Calculated properties

Within vdW-DF3-opt1, monoclinic TaPt₅ in C2/m is found to have a unit cell volume of 185.4 Å³ and a number of atoms in the cell of 12. Within r2SCAN meta-GGA, monoclinic HfTi₃Zr₈N₄ in C2/m is found to have a unit cell volume of 551.2 Å³, a number of atoms in the cell of 32 and a volume per atom of 17.23 Å³. orthorhombic Mg₃YLu₂Rh₂Au in Amm2 was studied in DFT (PBEsol), where its unit cell volume equals 362.2 Å³, its number of formula units Z equals 2 and its volume per atom equals 20.12 Å³. Within r2SCAN meta-GGA, rhombohedral Li₂RhF in R-3m is found to have a unit cell volume (hexagonal axes) of 126.5 Å³ and a number of atoms in the cell of 12. monoclinic Cu₂ZnSiSSe₃ in Cm was studied in r2SCAN+rVV10, where its unit cell volume (Z = 2) equals 320.0 Å³ and its volume per atom equals 20.00 Å³. bcc Co was studied in DFT (PBE), where its unit cell volume (2 atoms) equals 22.10 Å³. orthorhombic SiPb in Iba2 was studied in r2SCAN meta-GGA, where its unit cell volume equals 436.8 Å³ and its number of formula units Z equals 8. Within MS2, scheelite-type SrMoO4 in I41/a is found to have a unit cell volume (24 atoms) of 350.4 Å³. Within r2SCAN+rVV10, triclinic Si(OH)F₃ in P-1 is found to have a unit cell volume (12 atoms) of 104.3 Å³ and a volume per atom of 8.690 Å³. Within DFT (PBE), monoclinic LiInI₄ in C2 is found to have a unit cell volume (Z = 6) of 2489 Å³. Y4RuNi3 in I4/mmm was studied in r2SCAN meta-GGA, where its unit cell volume equals 615.7 Å³ and its number of atoms in the cell equals 32. Within r2SCAN meta-GGA, ZnSeO4 in F-43m is found to have a unit cell volume of 542.2 Å³ and a number of atoms in the cell of 24. Within SCAN, trigonal GeSi₅ in P-3m1 is found to have a unit cell volume (12 atoms) of 245.2 Å³. Within r2SCAN+U, monoclinic NaHf₂VF₁₁ in C2/m is found to have a unit cell volume (30 atoms) of 430.5 Å³ and a volume per atom of 14.35 Å³. monoclinic Nb₃₅WN₁₈ in Cm was studied in r2SCAN meta-GGA, where its unit cell volume equals 1450 Å³, its number of atoms in the cell equals 108 and its volume per atom equals 13.43 Å³. Within r2SCAN+rVV10, orthorhombic Li₃InSiSe₅ in Pna2₁ is found to have a unit cell volume of 956.0 Å³ and a number of atoms in the cell of 40. cubic SrIr₂S₄ in Fd-3m was studied in r2SCAN meta-GGA, where its unit cell volume equals 1198 Å³ and its number of atoms in the cell equals 56. Within MS-B86bl, rhombohedral InSbO₃ in R3m is found to have a unit cell volume (hexagonal axes, Z = 3) of 246.6 Å³. Within rev-vdW-DF2, trigonal Na₂PdBr₆ in P-31m is found to have a unit cell volume (Z = 1) of 270.4 Å³. Within DFT-LDA, TiRu2IrO8 in Cmm2 is found to have a unit cell volume (24 atoms) of 245.5 Å³ and a volume per atom of 10.23 Å³. Within HSE06 hybrid DFT, Tl2GeCl5Br in I4mm is found to have a unit cell volume (18 atoms) of 516.1 Å³. Within r2SCAN+rVV10, orthorhombic Bi₂OSCl₂ in Pmc2₁ is found to have a unit cell volume (12 atoms) of 266.0 Å³. Within optPBE-vdW, La2NBi in P4/nmm is found to have a unit cell volume of 225.0 Å³ and a number of atoms in the cell of 8. tetragonal VMoN₂ in P4/mmm was studied in MACE-MPA-0 (machine-learned potential), where its unit cell volume equals 37.65 Å³ and its number of atoms in the cell equals 4. monoclinic Bi₈TeSe₃S₂ in Pm was studied in r2SCAN+D3(BJ), where its unit cell volume equals 429.2 Å³, its number of atoms in the cell equals 14 and its volume per atom equals 30.65 Å³. trigonal W₃ReS₄Se₄ in P3m1 was studied in rev-vdW-DF2, where its unit cell volume (Z = 1) equals 232.6 Å³. Within SevenNet-0 (machine-learned potential), monoclinic Ca₂LaBiO₆ in C2/m is found to have a unit cell volume (Z = 2) of 312.1 Å³. ScNbS3 in R-3 was studied in DFT (PBE), where its unit cell volume (hexagonal axes, Z = 6) equals 594.9 Å³ and its volume per atom equals 19.83 Å³. Within MS2, orthorhombic ordered Sn₀.₂Ge₀.₁Si₀.₇ in Imm2 is found to have a unit cell volume (20 atoms) of 457.8 Å³. tetragonal NpGe₂Si in P4/mmm was studied in r2SCAN meta-GGA, where its unit cell volume equals 73.24 Å³ and its number of formula units Z equals 1. monoclinic Pd₃Ag₂Sn in P2/m was studied in DFT-LDA, where its unit cell volume equals 93.98 Å³ and its number of formula units Z equals 1. Li3Y2USe6 in C2/m was studied in r2SCAN meta-GGA, where its unit cell volume (24 atoms) equals 571.0 Å³ and its volume per atom equals 23.79 Å³.